compound & symmetry & theory & remark & result \\
\hline
C3H3N7S3 & P-1 & rVV10 & - & volume of the unit cell 430.1 Å³; number of formula units Z 2 \\
Zr2I3Br & P21/m & r²SCAN+rVV10 & - & volume of the unit cell 367.8 Å³; number of formula units Z 2 \\
Hf3Sn & Pm-3n & DFT (PBEsol) & - & volume of the unit cell (8 atoms) 168.0 Å³ \\
Ba2GeP2 & P21/c & r2SCAN meta-GGA & - & volume of the unit cell 598.1 Å³; number of atoms in the cell 20 \\
CsLiMgTe2 & I-4m2 & WC & - & volume of the unit cell 326.5 Å³; number of atoms in the cell 10 \\
Y3Pd2Hg4 & C2/m & r2SCAN meta-GGA & - & volume of the unit cell (Z = 2) 405.5 Å³ \\
RbInH3 & Pm-3m & r2SCAN meta-GGA & - & volume of the unit cell 79.10 Å³; number of atoms in the cell 5 \\
Ti5TaCo6 & Cmmm & r2SCAN meta-GGA & - & volume of the unit cell (Z = 2) 324.6 Å³; volume per atom 13.53 Å³ \\
BaPt & Cmcm & DFT (PBE) & - & volume of the unit cell 240.8 Å³; number of formula units Z 4 \\
AuGaSe2 & P3m1 & DFT (PBEsol) & - & volume of the unit cell 100.5 Å³; number of atoms in the cell 4 \\
YNi4Rh & Cmmm & r2SCAN meta-GGA & - & volume of the unit cell 167.4 Å³; number of formula units Z 2; volume per atom 13.95 Å³ \\
CaZn2 & Imma & r2SCAN meta-GGA & - & volume of the unit cell (12 atoms) 247.3 Å³ \\
Ca3MgO12 & C2 & r2SCAN meta-GGA & - & volume of the unit cell 363.6 Å³; number of formula units Z 2 \\
SrO3 & Aea2 & r2SCAN meta-GGA & - & volume of the unit cell (16 atoms) 228.0 Å³ \\
Pb3Si2C3 & Fmm2 & r²SCAN+SOC & - & volume of the unit cell 630.4 Å³; number of atoms in the cell 32; volume per atom 19.70 Å³ \\
Ga2PSb & P-4m2 & PBE+D3(BJ) & - & volume of the unit cell 98.06 Å³; number of atoms in the cell 4 \\
LiGaO2 & I-42d & mBEEF & - & volume of the unit cell 170.9 Å³; number of atoms in the cell 16; volume per atom 10.68 Å³ \\
Mo3Ni & Pm-3m & DFT (PBE) & - & volume of the unit cell 58.12 Å³; number of formula units Z 1 \\
cubic Laves phase YIr2 & - & rev-vdW-DF2 & - & volume of the unit cell 428.9 Å³; number of atoms in the cell 24 \\
ordered Mg0.5Zn0.5O & P3m1 & PET-MAD-S 1.6 (machine-learned potential) & - & volume of the unit cell 142.0 Å³; number of atoms in the cell 12 \\
Ga6AlP6As & R3m & GFN1-xTB (tight binding) & - & volume of the unit cell (hexagonal axes) 945.0 Å³; number of formula units Z 3 \\
Lu3SiN & Cmcm & MACE-MPA-0 (machine-learned potential) & - & volume of the unit cell 378.4 Å³; number of atoms in the cell 20 \\
Bi2MoO6 & Aea2 & PET-OMat-S (machine-learned potential) & - & volume of the unit cell 525.1 Å³; number of atoms in the cell 36 \\
BaMgB2O5 & C2 & SCAN+rVV10 & - & volume of the unit cell 230.3 Å³; number of atoms in the cell 18; volume per atom 12.80 Å³ \\
CaLa2PtAl3Ge2 & Amm2 & AM05 & - & volume of the unit cell (Z = 2) 382.4 Å³ \\
Cs2AgCuBr6 & I4/mmm & vdW-DF-cx & - & volume of the unit cell (Z = 2) 597.6 Å³; volume per atom 29.88 Å³ \\
β-BeO & - & r²SCAN+rVV10 & - & volume of the unit cell 56.80 Å³; number of formula units Z 4; volume per atom 7.100 Å³ \\
Mg3Lu2ScN3O3 & C2/m & DFT (PBEsol) & - & volume of the unit cell (24 atoms) 271.7 Å³ \\
Y6NiTe2 & P-62m & DFT (PBE) & - & volume of the unit cell (Z = 1) 240.9 Å³ \\
Ba3Pd & P-3m1 & r2SCAN meta-GGA & - & volume of the unit cell (4 atoms) 206.2 Å³ \\
wolframite-type InNbO4 & - & r²SCAN+rVV10 & - & volume of the unit cell 143.9 Å³; number of formula units Z 2; volume per atom 11.99 Å³ \\
α-NaFeO2 & - & PET-OMat-S (machine-learned potential) & not the ground state & volume of the unit cell (hexagonal axes) 131.7 Å³; number of formula units Z 3 \\